Simulation summary

We ran r2SCAN's bands fitted to HSE06's (with spin-orbit coupling) on ZnIn2GeN4 [Pmn21] (temperature: 600, bands: hse06, carriers: electrons, doping: 19) and found that its band gap of the bands used, in HSE06 with spin-orbit coupling is 1.71 eV.
When LiBC<sub>4</sub>N<sub>4</sub> [P-43m, no. 215] is calculated with r2SCAN's bands fitted to HSE06's (with spin-orbit coupling), the band gap of the bands used, in HSE06 with spin-orbit coupling is 8.02 eV.
We ran r2SCAN's bands fitted to HSE06's (with spin-orbit coupling) on LaCoN<sub>3</sub> [C2/m, no. 12] and found that its band gap of the bands used, in HSE06 with spin-orbit coupling is 1.36 eV.
We ran r2SCAN's bands fitted to HSE06's (with spin-orbit coupling) on PbLa<sub>2</sub>Te<sub>4</sub> [C2/m, no. 12] and found that its band gap of the bands used, in HSE06 with spin-orbit coupling is 1.20 eV.